Simulation summary

Mg2Si (Fm-3m, #225) by rSCAN => volume of the conventional unit cell (12 atoms) 252.6 Å³, volume per atom 21.05 Å³
Mg2Sc2Te5 (P6_3/mmc, #194) by r2SCAN+rVV10 => volume of the unit cell (18 atoms) 508.7 Å³
Rb2LiLa(BO3)2 (P2_1/c, #14) by r²SCAN => cell volume V (Z = 4) 721.0 Å³, volume per atom 15.02 Å³
Pd5In (Pmm2) by LDA => conventional cell volume 181.4 Å³, number of atoms in the cell 12
YPo (Fm-3m) by r²SCAN => unit-cell volume 254.5 Å³, number of formula units Z 4
Ca3Au2Si2 (Imm2, #44) by r²SCAN => cell volume V (Z = 2) 336.4 Å³
WNbCo4 (F-43m, #216) by MACE-MPA-0 (machine-learned potential) => volume of the conventional unit cell 296.8 Å³, number of formula units Z 4, volume per atom 12.37 Å³
Pb2CaS3 (P-3m1, #164) by PET-OMat-S (machine-learned potential) => unit-cell volume 155.8 Å³, number of formula units Z 1
TiGaPt10P2 (I4/mmm, #139) by PET-MAD-S 1.6 (machine-learned potential) => volume of the conventional unit cell 425.2 Å³, number of formula units Z 2
CoNi2RhAl4 (P4/mmm, #123) by GGA-PBEsol => conventional cell volume 96.25 Å³, number of formula units Z 1
UGe2 (Cmmm) by GGA-PBEsol => unit cell volume 229.9 Å³, number of atoms in the cell 12, volume per atom 19.16 Å³
diamond-cubic Ge (Fd-3m, #227) by GGA-PBEsol => cell volume V 182.9 Å³, number of atoms in the cell 8
CrNi3Pt4 (I4/mmm, #139) by r²SCAN => unit cell volume 214.4 Å³, number of formula units Z 2
AuAg2In (F222) by vdW-DF-cx => conventional cell volume 287.3 Å³, number of atoms in the cell 16
ScAuGe (P6_3mc, #186) by PET-OMat-S (machine-learned potential) => conventional cell volume (6 atoms) 114.0 Å³, volume per atom 19.01 Å³
ScZr2Bi (Cmcm) by GGA-PBEsol => conventional cell volume 375.5 Å³, number of atoms in the cell 16
AuNa2Ag (I-4m2) by GGA-PBEsol => unit cell volume 157.7 Å³, number of atoms in the cell 8
ordered BeSe0.75S0.25 (P-43m, #215) by PET-OMat-S+D3(BJ) (machine-learned potential) => unit cell volume 127.7 Å³, number of atoms in the cell 8, volume per atom 15.97 Å³
ZnO (R3m, #160) by r2SCAN+rVV10 => unit-cell volume (hexagonal axes) 280.7 Å³, number of formula units Z 12
Ba2TiPbO6 (Fm-3m, #225) by GGA-PBE => unit cell volume (40 atoms) 583.6 Å³, volume per atom 14.59 Å³
TaPd3 (Pm-3m) by rev-vdW-DF2 => cell volume V 61.61 Å³, number of atoms in the cell 4
In6Al2Sb5As3 (C2) by GGA-PBE => unit cell volume 1029 Å³, number of formula units Z 2, volume per atom 32.15 Å³
Zr2Fe3Si (Cmcm, #63) by r²SCAN => cell volume V (Z = 4) 353.0 Å³
TaRu4Ga3 (I4/mmm) by r²SCAN => cell volume V 223.8 Å³, number of atoms in the cell 16
Ta2Ni3Rh (Amm2, #38) by vdW-DF2 => unit cell volume 176.0 Å³, number of atoms in the cell 12, volume per atom 14.67 Å³
Nb6C5N (P-31m, #162) by GGA-PBEsol => volume of the conventional unit cell 130.5 Å³, number of formula units Z 1
CsPrS2 (R-3m) by GGA-PBEsol => unit cell volume (hexagonal axes) 359.7 Å³, number of atoms in the cell 12
Mg2RhH6 (Fm-3m, #225) by r²SCAN => volume of the unit cell (36 atoms) 284.0 Å³
Bi2Ge2O7 (C2/m, #12) by HSE => unit cell volume 328.8 Å³, number of atoms in the cell 22
ordered Ta0.5Nb0.5Sb (Imm2, #44) by PET-OMAD-S (machine-learned potential) => conventional cell volume (8 atoms) 165.8 Å³, volume per atom 20.72 Å³
HfZr2TiN4 (Pmm2) by GGA-PBE => cell volume V 91.46 Å³, number of formula units Z 1
TiCu2Si (P4/mmm) by rev-vdW-DF2 => unit-cell volume 53.11 Å³, number of atoms in the cell 4